{"formula": "RhPdZn2", "sg": "P4/mmm", "case": "reaction: release_Zn", "xc": "the RPA on a reaction (on r2SCAN's orbitals)", "energy required to release solid zinc in the random-phase approximation [eV per Zn atom]": 0.99}